r2SCAN meta-GGA predicts that monoclinic Ca$_{2}$SnIrO$_{6}$ (P2$_{1}$/c) has a rms displacement along one axis at 0 K (Ca) of 0.047 Å, a rms displacement along one axis at 0 K (Sn) of 0.029 Å, a rms displacement along one axis at 0 K (Ir) of 0.025 Å and a rms displacement along one axis at 0 K (O) of 0.056 Å. r2SCAN meta-GGA gives tetragonal Zn$_{5}$Al$_{2}$S$_{8}$ (I$\bar{4}$m2) a rms displacement along one axis at 0 K (Zn) of 0.048 Å, a rms displacement along one axis at 0 K (Al) of 0.052 Å and a rms displacement along one axis at 0 K (S) of 0.050 Å. r2SCAN+rVV10 predicts that orthorhombic SrGaAs (Pnma) has a rms displacement along one axis at 0 K (Sr) of 0.044 Å, a rms displacement along one axis at 0 K (Ga) of 0.046 Å and a rms displacement along one axis at 0 K (As) of 0.044 Å. r2SCAN+U gives triclinic K$_{2}$Mn(SeO$_{4}$)$_{2}$·2H$_{2}$O (P$\bar{1}$) a rms displacement along one axis at 0 K (K) of 0.065 Å, a rms displacement along one axis at 0 K (Mn) of 0.048 Å, a rms displacement along one axis at 0 K (H) of 0.144 Å, a rms displacement along one axis at 0 K (Se) of 0.042 Å and a rms displacement along one axis at 0 K (O) of 0.071 Å. r2SCAN meta-GGA predicts that hexagonal Zn$_{2}$Sn$_{3}$O$_{8}$ (P6$_{3}$mc) has a rms displacement along one axis at 0 K (Zn) of 0.042 Å, a rms displacement along one axis at 0 K (Sn) of 0.031 Å and a rms displacement along one axis at 0 K (O) of 0.053 Å. r2SCAN meta-GGA predicts that monoclinic Mg$_{5}$CdO$_{6}$ (C2/m) has a rms displacement along one axis at 0 K (Mg) of 0.049 Å, a rms displacement along one axis at 0 K (Cd) of 0.033 Å and a rms displacement along one axis at 0 K (O) of 0.053 Å. r2SCAN meta-GGA predicts that YIrSn (Pnma) has a rms displacement along one axis at 0 K (Y) of 0.040 Å, a rms displacement along one axis at 0 K (Ir) of 0.032 Å and a rms displacement along one axis at 0 K (Sn) of 0.035 Å. r2SCAN meta-GGA predicts that monoclinic SrAl$_{2}$TeO$_{6}$ (C2/c) has a rms displacement along one axis at 0 K (Sr) of 0.040 Å, a rms displacement along one axis at 0 K (Al) of 0.044 Å, a rms displacement along one axis at 0 K (Te) of 0.033 Å and a rms displacement along one axis at 0 K (O) of 0.059 Å. r2SCAN+rVV10 gives monoclinic CuSe$_{2}$Br (P2$_{1}$/c) a rms displacement along one axis at 0 K (Cu) of 0.054 Å, a rms displacement along one axis at 0 K (Se) of 0.047 Å and a rms displacement along one axis at 0 K (Br) of 0.052 Å. r2SCAN+rVV10 gives rhombohedral Ba$_{3}$LaYS$_{6}$ (R$\bar{3}$c) a rms displacement along one axis at 0 K (Ba) of 0.040 Å, a rms displacement along one axis at 0 K (La) of 0.036 Å, a rms displacement along one axis at 0 K (Y) of 0.038 Å and a rms displacement along one axis at 0 K (S) of 0.055 Å. r2SCAN meta-GGA predicts that orthorhombic AgMnSnSe$_{4}$ (Imma) has a rms displacement along one axis at 0 K (Ag) of 0.049 Å, a rms displacement along one axis at 0 K (Mn) of 0.048 Å, a rms displacement along one axis at 0 K (Sn) of 0.041 Å and a rms displacement along one axis at 0 K (Se) of 0.045 Å. r2SCAN meta-GGA gives rhombohedral Ag$_{4}$SnP$_{10}$ (R3m) a rms displacement along one axis at 0 K (Ag) of 0.044 Å, a rms displacement along one axis at 0 K (Sn) of 0.040 Å and a rms displacement along one axis at 0 K (P) of 0.048 Å. r2SCAN+U predicts that tetragonal BaYCuCoO$_{5}$ (P4mm) has a rms displacement along one axis at 0 K (Ba) of 0.037 Å, a rms displacement along one axis at 0 K (Y) of 0.036 Å, a rms displacement along one axis at 0 K (Cu) of 0.039 Å, a rms displacement along one axis at 0 K (Co) of 0.037 Å and a rms displacement along one axis at 0 K (O) of 0.058 Å. r2SCAN meta-GGA predicts that CeHf7O16 (P1) has a rms displacement along one axis at 0 K (Ce) of 0.029 Å, a rms displacement along one axis at 0 K (Hf) of 0.027 Å and a rms displacement along one axis at 0 K (O) of 0.053 Å. r2SCAN meta-GGA predicts that trigonal LaTiSbO$_{6}$ (P312) has a rms displacement along one axis at 0 K (La) of 0.037 Å, a rms displacement along one axis at 0 K (Ti) of 0.041 Å, a rms displacement along one axis at 0 K (Sb) of 0.031 Å and a rms displacement along one axis at 0 K (O) of 0.057 Å. r2SCAN meta-GGA gives trigonal CaAl$_{12}$Si$_{4}$O$_{27}$ (P$\bar{3}$) a rms displacement along one axis at 0 K (Ca) of 0.056 Å, a rms displacement along one axis at 0 K (Al) of 0.041 Å, a rms displacement along one axis at 0 K (Si) of 0.038 Å and a rms displacement along one axis at 0 K (O) of 0.048 Å. r2SCAN+rVV10 predicts that cubic SrCl$_{2}$ has a rms displacement along one axis at 0 K (Sr) of 0.046 Å and a rms displacement along one axis at 0 K (Cl) of 0.059 Å. r2SCAN+U gives monoclinic Sr$_{2}$Mn(BO$_{3}$)$_{2}$ (C2/m) a rms displacement along one axis at 0 K (Sr) of 0.040 Å, a rms displacement along one axis at 0 K (Mn) of 0.043 Å, a rms displacement along one axis at 0 K (B) of 0.052 Å and a rms displacement along one axis at 0 K (O) of 0.059 Å. r2SCAN meta-GGA predicts that tetragonal SrVHO$_{2}$ (P4/mmm) has a rms displacement along one axis at 0 K (Sr) of 0.039 Å, a rms displacement along one axis at 0 K (V) of 0.037 Å, a rms displacement along one axis at 0 K (O) of 0.057 Å and a rms displacement along one axis at 0 K (H) of 0.137 Å. r2SCAN meta-GGA predicts that alpha-Sn (Fd-3m) has a rms displacement along one axis at 0 K (Sn) of 0.041 Å. r2SCAN meta-GGA predicts that tetragonal BaMgGe (P4/nmm) has a rms displacement along one axis at 0 K (Ba) of 0.042 Å, a rms displacement along one axis at 0 K (Mg) of 0.060 Å and a rms displacement along one axis at 0 K (Ge) of 0.045 Å. r2SCAN meta-GGA gives Ba5Rh2O9 (P321) a rms displacement along one axis at 0 K (Ba) of 0.038 Å, a rms displacement along one axis at 0 K (Rh) of 0.032 Å and a rms displacement along one axis at 0 K (O) of 0.061 Å. r2SCAN meta-GGA gives RhIn3 (P42/mnm) a rms displacement along one axis at 0 K (Rh) of 0.035 Å and a rms displacement along one axis at 0 K (In) of 0.045 Å. r2SCAN+rVV10 predicts that rhombohedral Rb$_{4}$CdBr$_{6}$ (R$\bar{3}$c) has a rms displacement along one axis at 0 K (Rb) of 0.057 Å, a rms displacement along one axis at 0 K (Cd) of 0.046 Å and a rms displacement along one axis at 0 K (Br) of 0.054 Å.